We ran PBEsol on As$_{\mathrm{Te}}$ in chalcopyrite AgAlTe$_{2}$ (1 in 16) (remark: doubtful: the moment doesn't fit the electron count, so bands are partly filled on this k-mesh) and found that its net spin magnetic moment per cell is 0.707 μB and its highest spin moment of any atom is 0.107 μB. When Fe$_{\mathrm{Sn}}$ in SnS$_{2}$ [Fd-3m, #227] (6.25% Fe) is calculated with PBEsol, the net spin magnetic moment per cell is 2 μB and the highest spin moment of any atom is 1.699 μB. When Hf$_{\mathrm{Cu}}$ in chalcopyrite CuGaS$_{2}$ (1 in 8) is calculated with r2SCAN (remark: doubtful: the moment doesn't fit the electron count, so bands are partly filled on this k-mesh), the net spin magnetic moment per cell is 1.594 μB and the highest spin moment of any atom is 0.665 μB. When Ru$_{\mathrm{Ta}}$ in α-SrTa$_{2}$O$_{6}$ (1 in 8) is calculated with r2SCAN+D3(BJ)-ATM, the net spin magnetic moment per cell is 3 μB and the highest spin moment of any atom is 1.706 μB. When Ba$_{\mathrm{Lu}}$ in scheelite LuPO$_{4}$ (1 in 4) is calculated with r2SCAN+D3(BJ)-ATM, the net spin magnetic moment per cell is 1 μB and the highest spin moment of any atom is 0.275 μB. We ran LDA on Ti$_{\mathrm{Ba}}$ in cubic BaSi$_{2}$ (1 in 8) (remark: doubtful: the moment doesn't fit the electron count, so bands are partly filled on this k-mesh) and found that its net spin magnetic moment per cell is 1.59 μB and its highest spin moment of any atom is 0.818 μB. When H$_{\mathrm{i}}^{0}$ in SnPtS$_{4}$ [P-3m1, #164] (36-atom cell) is calculated with r2SCAN+D3(BJ) (remark: doubtful), the net spin magnetic moment per cell is 0.118 μB and the highest spin moment of any atom is 0.016 μB. When Cu$_{\mathrm{i}}^{0}$ in Gd$_{3}$AlO$_{6}$ [Cmc2$_{1}$, #36] (40-atom cell) is calculated with PBE0 (remark: doubtful: the run may have ended in a false, metastable or unconverged electronic or spin state), the net spin magnetic moment per cell is 83 μB. When Cu$_{\mathrm{Mn}}$ in MnAlF$_{5}$ [Cmcm, #63] (1 in 6) is calculated with r2SCAN+rVV10 (remark: doubtful: the moment doesn't fit the electron count, so bands are partly filled on this k-mesh), the net spin magnetic moment per cell is 25.86 μB and the highest spin moment of any atom is 4.358 μB. When As$_{\mathrm{S}}$ (site 1 of 4) in CdHgSSe [Cm, #8] (1 in 8) is calculated with vdW-DF-cx (remark: doubtful), the net spin magnetic moment per cell is 0.401 μB and the highest spin moment of any atom is 0.148 μB. When V$_{\mathrm{O}}^{0}$ (site 10 of 12) in PbBi$_{3}$Fe$_{3}$TiO$_{12}$ [P1, #1] (40-atom cell) is calculated with r2SCAN (remark: not the ground state), the net spin magnetic moment per cell is 28 μB and the highest spin moment of any atom is 3.794 μB. When Li substituting for Zr in ZrGeO4 [I41/a] (1 in 8) is calculated with MS1, the net spin magnetic moment per cell is 2.999 μB and the highest spin moment of any atom is 0.387 μB. When Sc$_{\mathrm{Fe}}^{0}$ (site 1 of 2) in LaScFe$_{2}$O$_{6}$ [R3, #146] (40-atom cell) is calculated with r2SCAN, the net spin magnetic moment per cell is 35 μB and the highest spin moment of any atom is 4.015 μB. We ran r2SCAN+D3(BJ) on Zn$_{\mathrm{Al}}$ in CsAlF$_{4}$ [P-62m, #189] (1 in 6) and found that its net spin magnetic moment per cell is 1 μB and its highest spin moment of any atom is 0.276 μB. When As$_{\mathrm{Se}}$ in SrLaAgSSe$_{2}$ [Cmcm, #63] (1 in 12) is calculated with AM05 (remark: doubtful), the net spin magnetic moment per cell is 0.325 μB and the highest spin moment of any atom is 0.168 μB. We ran LDA on Al$_{\mathrm{W}}$ in WO$_{3}$ [P-42$_{1}$m, #113] (1 in 8) and found that its net spin magnetic moment per cell is 3 μB and its highest spin moment of any atom is 1.081 μB. When a neutral Li interstitial in RbGeSbBr6 [P312] (27-atom cell) is calculated with DD-RSH-CAM, the net spin magnetic moment per cell is 1 μB. When a lead atom occupying an antimony lattice site (Pb_Sb) in RbLi2SbBr6 [R-3] (site fraction 1/4) is calculated with LDA (remark: doubtful), the net spin magnetic moment per cell is 0.496 μB and the highest spin moment of any atom is 0.079 μB. When Sb$_{\mathrm{Te}}$ in Cu$_{2}$HgGeS$_{3}$Te [Cm, #8] (1 in 4) is calculated with r2SCAN+rVV10 (remark: doubtful: the moment doesn't fit the electron count, so bands are partly filled on this k-mesh), the net spin magnetic moment per cell is 0.826 μB and the highest spin moment of any atom is 0.139 μB. When Sr substituting for K (9-fold site) in K3Ni2F7 [I4/mmm] (1 in 6) is calculated with r2SCAN+rVV10 (remark: not the ground state), the net spin magnetic moment per cell is 7 μB and the highest spin moment of any atom is 1.621 μB. We ran r2SCAN+D3(BJ) on As$_{\mathrm{Se}}$ (next to 3 Sn) in HfSnSe$_{4}$ [P-3m1, #164] (1 in 16) (remark: doubtful: the moment doesn't fit the electron count, so bands are partly filled on this k-mesh) and found that its net spin magnetic moment per cell is 0.778 μB and its highest spin moment of any atom is 0.187 μB. We ran r2SCAN on Cd$_{\mathrm{Te}}^{0}$ in hexagonal CdTe (36-atom cell) (remark: doubtful: the moment doesn't fit the electron count, so bands are partly filled on this k-mesh) and found that its net spin magnetic moment per cell is 1.249 μB and its highest spin moment of any atom is 0.108 μB. When V$_{\mathrm{F}}^{0}$ in PdAg$_{2}$F$_{6}$ [P-31m, #162] (27-atom cell) is calculated with SCAN, the net spin magnetic moment per cell is 1 μB and the highest spin moment of any atom is 0.660 μB. When In$_{\mathrm{Sn}}$ in BaCrSn$_{2}$F$_{8}$ [P-1, #2] (1 in 6) is calculated with r2SCAN+rVV10, the net spin magnetic moment per cell is 11 μB and the highest spin moment of any atom is 3.125 μB. We ran optB86b-vdW on Si$_{\mathrm{i}}^{0}$ in tugtupite (Na$_{4}$BeAlSi$_{4}$O$_{12}$Cl) (46-atom cell) and found that its net spin magnetic moment per cell is 2 μB and its highest spin moment of any atom is 0.494 μB. When Cd$_{\mathrm{Si}}$ in alpha-quartz SiO$_{2}$ (1 in 18) is calculated with LAK, the net spin magnetic moment per cell is 2 μB and the highest spin moment of any atom is 0.428 μB. We ran r2SCAN on V$_{\mathrm{Sr}}^{0}$ in BaSrSi [Pnma, #62] (24-atom cell) (remark: doubtful: the moment doesn't fit the electron count, so bands are partly filled on this k-mesh) and found that its net spin magnetic moment per cell is 1.628 μB and its highest spin moment of any atom is 0.380 μB. We ran SCAN+rVV10 on V$_{\mathrm{Cl}}^{0}$ in Rb$_{5}$H$_{3}$Cl$_{2}$ [C2/m, #12] (30-atom cell) and found that its net spin magnetic moment per cell is 1 μB and its highest spin moment of any atom is 0.014 μB. When S$_{\mathrm{Br}}$ in LiBr [F-43m, #216] (1 in 27) is calculated with LDA, the net spin magnetic moment per cell is 1 μB and the highest spin moment of any atom is 0.734 μB. When Ti substituting for Zn in kesterite Cu2ZnGeS4 [I-4] (1 in 4) is calculated with PBEsol (remark: doubtful: the moment doesn't fit the electron count, so bands are partly filled on this k-mesh), the net spin magnetic moment per cell is 1.407 μB and the highest spin moment of any atom is 0.803 μB.